Simulation summary

- CaV₂O₆ (201̄) (space group C2/m): the study of adsorption in HSE06 (starting from r2SCAN's structures) energy of adsorption of OH from the Heyd–Scuseria–Ernzerhof (HSE06) functional 2.38 eV
- InV₃O₉ (100) (space group C2/c), slab: large: the study of adsorption in HSE06 (starting from r2SCAN's structures) energy of adsorption of OH from the Heyd–Scuseria–Ernzerhof (HSE06) functional 1.50 eV